- LiCu6Ge [P-6m2]: DFT (LDA) volume 11.4 Å³/atom
- YOF [Fddd], electrons in the conduction band: r2SCAN + spin-orbit coupling Seebeck coefficient at 600 K (doping 1e+18 per cm³) -512 μV/K, Seebeck coefficient at 600 K (doping 1e+19 per cm³) -316 μV/K, Seebeck coefficient at 600 K (doping 1e+20 per cm³) -138 μV/K
- Pb2AlTaO6 [Fm-3m]: DFT-PBEsol lowest optical phonon at the zone centre (negative if imaginary) 23.63 cm⁻¹, mean electronic relative permittivity 6.593, long-wavelength refractive index (mean over directions) 2.568, birefringence (extraordinary less ordinary index) 0.000
- Ag2In2TeSe3 [C2], F on Se's site, site 4c at 0.25 0.27 0.74: r2SCAN+rVV10 with HSE06 band edges transition level above valence band (+1/0) 0.92 eV, transition level below conduction band (+1/0) 0.01 eV
- AgPtF6 [C2/c]: DFT (r2SCAN) elastic constant (C44) 8.8 GPa, elastic constant (C55) 24.6 GPa, elastic constant (C66) 12.8 GPa, elastic constant (C15) -6.4 GPa, elastic constant (C25) 5.3 GPa, elastic constant (C35) 8.8 GPa
- K2CO3 [P21/c]: DFT (r2SCAN) bulk modulus 30 GPa
- AlN [P4_2/mnm], (110) face, half a layer of Al2N2 termination above AlN: DFT (r2SCAN) outer atoms move out from slab middle (N) -0.10 Å, outer atoms move out from slab middle (Al) -0.31 Å
- BaSnS3 [P2_1/c]: derived from HSE06 and from an estimate of the branch point (r2SCAN+rVV10) shifted height of the branch point above the conduction-band bottom -1.211 eV
- post-perovskite MgGeO3, +0.75% strain applied along the [010] axis: DFT (r2SCAN) longest distance from O to its first shell of neighbours 2.035 Å, mean transverse strain -0.110 %
- Al7As4Sb3 [R3]: DFT-PBEsol static permittivity 12.6
- TlAgThSe3 [Cmcm]: hybrid DFT (HSE06) theoretical least direct gap 2.61 eV, theoretical band gap with spin-orbit coupling 2.22 eV, theoretical least direct gap with spin-orbit coupling 2.53 eV
- KCa(CO3)2 [C2/c]: DFT (r2SCAN) states at the Fermi level 0.34 per eV per atom
- Mg8AgAu2 [Immm]: DFT (r2SCAN) shear modulus 17.5 GPa, Young's modulus 47.9 GPa, Poisson ratio 0.37, density 5.36 g/cm³, hydrostatic bulk modulus 60.0 GPa, universal anisotropy index 31
- Ga2Te3 [Cc]: r2SCAN+rVV10 shear modulus 19.8 GPa, Young's modulus 49.0 GPa, Poisson ratio 0.24, density 5.56 g/cm³, hydrostatic bulk modulus 30.6 GPa, universal anisotropy index 0.86; vs measured: Ga2Te3 (cubic, F-43m): density = 5.57 g/cm³ (298 K)
- La14MgSn [P4/mmm]: DFT (r2SCAN) density 6.13 g/cm³
- Sc3Cr2Mn7 [C2]: DFT (r2SCAN) states at the Fermi level per eV per atom of its element (Sc 3d) 0.91, states at the Fermi level per eV per atom of its element (Cr 3d) 0.46, states at the Fermi level per eV per atom of its element (Mn 3d) 0.50
- Sr2LuRuO6 double perovskite: hybrid DFT (HSE06) theoretical band gap with spin-orbit coupling 2.32 eV
- Sc6AsP2Se3 [C2/m]: DFT (r2SCAN) reflectance (450 nm) 32 %, reflectance (550 nm) 28 %, reflectance (633 nm) 25 %, reflectance (650 nm) 25 %
- TiFe3 [Cmcm]: DFT (r2SCAN) states at the Fermi level per eV per atom of its element (Ti 3d) 0.41, states at the Fermi level per eV per atom of its element (Fe 3d) 0.54
- LaSc2ZnN [P4/mmm]: DFT (r2SCAN) bulk modulus 88 GPa
- CaAg6Sn2 [P4/mmm]: DFT (r2SCAN) mean interband ε2 from 800 to 2500 nm 29
- monoclinic ZrO2 [P21/c], Al on Zr's site next to Y on Zr's site: hybrid DFT (HSE06) net spin moment (charge -2) 0 μB
- Os/GaN(000-1) interface: DFT (r2SCAN) interface energy 2.89 J/m²
- CaCo2Ga3 [Cmcm]: DFT (r2SCAN) mean phonon frequency (Ca) 151 cm-1, mean phonon frequency (Co) 192 cm-1, mean phonon frequency (Ga) 161 cm-1
- MgTiPtGa [F-43m]: DFT (r2SCAN) reflectance (450 nm) 44 %, reflectance (550 nm) 40 %, reflectance (633 nm) 49 %, reflectance (650 nm) 49 %
- VMoB2 [Pmc2_1]: DFT (r2SCAN) mean Bader charge (V) 1.17 e, mean Bader charge (Mo) 0.65 e, mean Bader charge (B) -0.91 e
- ZrIn3 [I4/mmm], +1.2% biaxial strain parallel to (001): DFT (r2SCAN) lowest optical phonon at the zone centre (negative if imaginary) 75.86 cm⁻¹
- YGeTe4 [Cmc2_1]: r2SCAN+rVV10 electrons per atom (filled shells, Te 5p) 4.2, band centre from the Fermi level (filled shells, Te 5p) -2.23 eV
- AuAg [P2_1/m]: RPA@r2SCAN (remark: doubtful: it includes the strain energy of another functional's geometry) energy of formation -0.06 eV/atom; vs measured: Ag0.5Au0.5 (alloy, Fm-3m): formation enthalpy = -0.95 kcal/mol (solid solution)
- MgZn3Se4 [Amm2]: HLE17 mean electron mass 0.20 m_e
- SrCoTaO5 [C2/c]: r2SCAN+U (remark: elastically unstable) elastic constant (C11) 148 GPa, elastic constant (C12) 69.7 GPa, elastic constant (C13) 75.3 GPa, elastic constant (C22) 254 GPa, elastic constant (C23) 98.0 GPa, elastic constant (C33) 235 GPa
- Sc2Hf3TiN6 [C2/m]: DFT (r2SCAN) elastic constant (C44) 204 GPa, elastic constant (C55) 173 GPa, elastic constant (C66) 172 GPa, elastic constant (C15) 11.8 GPa, elastic constant (C25) -6.4 GPa, elastic constant (C35) -3.3 GPa